With DFT-PBEsol, we obtain for MnPtAl (space group P6_3/mmc, #194) a total spin moment per formula unit of 3.28 μB.